[PET-OMat-S (machine-learned potential)] tetragonal Fe5PtPd3Ni(110) surface in P4mm, tetragonal, d_slab = 7.5 Å: surface energy γ = 2.0 J/m^2
[r2SCAN+rVV10] amorphous Si0.73Al0.17Ge0.1O1.92 (remark: a learned potential made the glass; the cells have voids): average BEC of Al = 2.64 e, average BEC of Ge = 3.10 e, average BEC of O = -1.62 e, average BEC of Si = 3.21 e
[r²SCAN] CaPdPtIn2 in P4/nmm: zz component of the Ca electric-field-gradient tensor in its principal axis system = 2.26 ×10²¹ V/m², electric field gradient asymmetry η at the calcium nucleus = 0.00, abs(C_Q) for Ca = 2.23 MHz, highest nuclear quadrupole resonance frequency of calcium = 0.478 MHz, zz component of the Pd electric-field-gradient tensor in its principal axis system = 4.62 ×10²¹ V/m², electric field gradient asymmetry η at the palladium nucleus = 0.00
[r²SCAN] monoclinic Fe6Ga5 in C2/m, monoclinic, temperature: 300 K: frequency below which phonons contribute 50% of κ_L = 51 cm⁻¹, frequency below which phonons contribute 90% of κ_L = 161 cm⁻¹
[r²SCAN] α-lithium hexafluoroaluminate: elastic stiffness constant C11 = 101 GPa, elastic stiffness constant C12 = 42.5 GPa, elastic stiffness constant C13 = 32.5 GPa, elastic stiffness constant C22 = 124 GPa, elastic stiffness constant C23 = 45.7 GPa, elastic stiffness constant C33 = 147 GPa
[r²SCAN] Nb2N3 in Immm, no spin: theoretical bandgap energy = 0.0 eV
[r2SCAN+rVV10] rhombohedral Li2AgScBr6 in R3, rhombohedral: energy above the convex hull = 19 meV/atom, cohesion energy = 3.50 eV atom⁻¹, ρ_calc = 4.32 g/cm3
[r2SCAN with HSE06 band edges] MgZn3S4 in P-43m, Li on Mg's site, in the growth that favours it most: formation energy E_f of the defect with charge +2 for a Fermi level at the top of the valence band = 1.55 eV, formation energy E_f of the defect with charge +1 for a Fermi level at the top of the valence band = 0.83 eV, formation energy E_f of the defect with charge 0 for a Fermi level at the top of the valence band = 1.12 eV, formation energy E_f of the defect with charge -1 for a Fermi level at the top of the valence band = 1.70 eV